Computed values

formula & space group & theory & calculated energy gap Eg in the insulating spin channel [eV] \\
\hline
Cd3Cs4F12K & Im-3m, No. 229 & r2SCAN meta-GGA & 5.36 \\
Ca3Y2Sb3O14 & C2/m & r2SCAN meta-GGA & 3.64 \\
O6RuSr3 & P1, No. 1 & r2SCAN meta-GGA & 0.24 \\
Ca3O6Ta & R-3, No. 148 & r2SCAN meta-GGA & 5.46 \\
Cr2MnScSe6 & R3, No. 146 & r2SCAN meta-GGA & 1.39 \\
Ag6AlF12 & R-3 & r2SCAN meta-GGA & 2.77 \\
Ag6CoF12 & R-3 & r2SCAN meta-GGA & 2.37 \\
AmBa3O9Ta2 & P-3m1, No. 164 & r2SCAN meta-GGA & 4.03 \\